Calculated properties

With r2SCAN, we obtain for La4O4Te3 (space group Amm2) an E_f of -2.9 eV/atom.